{"compound": "Ir3Si4", "space_group": "Pnma", "system": "dilute P impurity", "method": "r²SCAN", "remark": "it replaces Si", "dissolution energy at saturation [eV]": 0.92, "solute relaxation volume [Å³ per solute atom]": -0.1}
{"compound": "tricobalt boride (Co3B)", "space_group": "Pnma", "system": "dilute Cu impurity", "method": "r²SCAN", "remark": "it replaces Co", "dissolution energy at saturation [eV]": 0.41, "solute relaxation volume [Å³ per solute atom]": 1.2}
{"compound": "CaMnBi2", "space_group": "P4/nmm", "system": "dilute Nb solute", "method": "r²SCAN+rVV10", "remark": "it replaces Mn", "dissolution energy at saturation [eV]": 1.00, "solute relaxation volume [Å³ per solute atom]": -2.9, "magnetic moment of the solute atom [Bohr magnetons]": 1.5}
{"compound": "Pt2Te3", "space_group": "R-3m", "system": "dilute Sc impurity", "method": "r²SCAN+rVV10", "remark": "it replaces Te", "dissolution energy at saturation [eV]": 1.81, "solute relaxation volume [Å³ per solute atom]": -1.1}
{"compound": "SrCo2Al9", "space_group": "P6/mmm", "system": "dilute Ni solute", "method": "r²SCAN", "remark": "it replaces Co", "dissolution energy at saturation [eV]": -0.21, "solute relaxation volume [Å³ per solute atom]": 0.5}
{"compound": "Sc2Co21B6", "space_group": "Fm-3m", "system": "dilute Al impurity", "method": "r²SCAN", "remark": "it replaces Sc", "dissolution energy at saturation [eV]": -0.13, "solute relaxation volume [Å³ per solute atom]": -5.5}
{"compound": "WRu3", "space_group": "P-6m2", "system": "dilute Sn impurity", "method": "r²SCAN", "remark": "it replaces Ru", "dissolution energy at saturation [eV]": 0.29, "solute relaxation volume [Å³ per solute atom]": 6.0}